Calculated properties

Q: What does r2SCAN+rVV10 give for CdIn2GeAs4 in I-42m, tetragonal?
A: The magnetic moment per formula unit is 0.00 μB.

Q: What does r2SCAN meta-GGA give for the tungsten boride W3B in R-3c, rhombohedral?
A: The magnetic moment per formula unit is 0.00 μB.

Task: estimate the r2SCAN meta-GGA result for CuAl2SbSe2 in Cmc21.
Answer: magnetic moment per formula unit 0.00 μB

Q: What does DFT (PBEsol) give for Sc2Fe2CoAl intermetallic in C2/m, monoclinic (remark: another spin order may be lower)?
A: The magnetic moment per formula unit is 3.26 μB.

Q: What does OFR2 give for CrMoRu6Al4 intermetallic in Amm2, orthorhombic (remark: another spin order may be lower)?
A: The magnetic moment per formula unit is 1.69 μB.

Q: What does r2SCAN meta-GGA give for La5Si4 in Pnma (remark: the magnetic order is undecided)?
A: The magnetic moment per formula unit is 0.92 μB.

Task: estimate the r2SCAN+rVV10 result for Ga2Te5 (digallium pentatelluride) in P4/mcc, tetragonal.
Answer: magnetic moment per formula unit 0.00 μB

Task: estimate the r2SCAN+U+rVV10 result for CsIn2CrCl6 in Pmn21.
Answer: magnetic moment per formula unit 0.00 μB

Task: estimate the r2SCAN+rVV10 result for Sn2O3 (ditin trioxide) in R-3, rhombohedral.
Answer: magnetic moment per formula unit 0.00 μB

Task: estimate the r2SCAN+rVV10 result for the lithium silver germanide Li3AgGe in R3m, rhombohedral.
Answer: magnetic moment per formula unit 0.00 μB

Q: What does r2SCAN meta-GGA give for Pt2FeAl intermetallic in I4/mmm, tetragonal?
A: The magnetic moment per formula unit is 3.41 μB.

Task: estimate the r2SCAN+rVV10 result for La2Sn in I4/mcm.
Answer: magnetic moment per formula unit 0.00 μB

Task: estimate the r2SCAN+rVV10 result for alpha-copper(I) gallium oxide.
Answer: magnetic moment per formula unit 0.00 μB

Task: estimate the r2SCAN meta-GGA result for the lead gallium sulfide PbGa2S4 in I-4, tetragonal.
Answer: magnetic moment per formula unit 0.00 μB

Task: estimate the r2SCAN meta-GGA result for the calcium platinum tin oxide CaPtSn2O6 in Cmmm, orthorhombic.
Answer: magnetic moment per formula unit 0.00 μB

Task: estimate the r2SCAN meta-GGA result for KNa2HS2 in P63mc, hexagonal.
Answer: magnetic moment per formula unit 0.00 μB

Q: What does HSE06 hybrid DFT give for NaBaLaWO6 in Pc?
A: The magnetic moment per formula unit is 0.00 μB.

Q: What does optPBE-vdW give for MgY5Mn3Ni3 intermetallic in Imm2, orthorhombic (remark: another spin order may be lower)?
A: The magnetic moment per formula unit is 9.24 μB.

Q: What does r2SCAN+U give for the nickel manganese titanium oxide NiMnTi2O6 in P1, triclinic?
A: The magnetic moment per formula unit is 3.0 μB.

Q: What does r2SCAN+rVV10 give for the cesium zinc sulfide Cs2Zn3S4 in Ibam, orthorhombic?
A: The magnetic moment per formula unit is 0.00 μB.

Task: estimate the r2SCAN meta-GGA result for ScTi4C2N3 in R-3m, rhombohedral.
Answer: magnetic moment per formula unit 0.00 μB

Task: estimate the PBE+U result for KNa3MnO4 in P-1 (remark: another spin order may be lower).
Answer: magnetic moment per formula unit 3.00 μB

Task: estimate the r2SCAN meta-GGA result for CrNb2AsTe3 in P21/m, monoclinic (remark: the magnetic order is undecided).
Answer: magnetic moment per formula unit 2.99 μB

Q: What does r2SCAN meta-GGA give for the scandium manganese silicide Sc2Mn12Si7 in P-6, hexagonal?
A: The magnetic moment per formula unit is 0.79 μB.

Task: estimate the r2SCAN+U result for Ca5La2Mn8O24 in Pm.
Answer: magnetic moment per formula unit 0.00 μB

Q: What does r2SCAN+rVV10 give for Rb4Cd2WO2F10 in Pm?
A: The magnetic moment per formula unit is 0.00 μB.

Q: What does r2SCAN+rVV10 give for Fe3Pt4In intermetallic in Pmmm, orthorhombic (remark: another spin order may be lower)?
A: The magnetic moment per formula unit is 10.56 μB.

Q: What does r2SCAN meta-GGA give for AgGe15Te8Se8 in P1, triclinic?
A: The magnetic moment per formula unit is 0.00 μB.

Task: estimate the r2SCAN+U result for the indium titanium molybdenum oxide InTiMoO6 in P42nm, tetragonal.
Answer: magnetic moment per formula unit 0.00 μB

Task: estimate the r2SCAN+rVV10 result for the hafnium gallium antimonide HfGa7Sb8 in F-43m, cubic.
Answer: magnetic moment per formula unit 0.00 μB

Task: estimate the r2SCAN meta-GGA result for Nd2O3 (neodymium sesquioxide) in R-3c, rhombohedral (remark: 4f moments left out).
Answer: magnetic moment per formula unit 0.00 μB

Task: estimate the r2SCAN meta-GGA result for the lutetium nickel arsenide LuNi4As2 in P42/mnm, tetragonal.
Answer: magnetic moment per formula unit 0.00 μB